DFT results

CeTh<sub>2</sub>O<sub>6</sub> (No. 139) by r²SCAN → magnetization M 0.0 Bohr magnetons per atom